Calculated properties

Task: estimate the r²SCAN result for Ti3Mo2N5 in P63/mmc, #194.
Answer: total magnetic moment 0.00 μB/formula unit

Task: estimate the r²SCAN result for ThRuGa in P-62m, #189.
Answer: total magnetic moment 0.00 μB/formula unit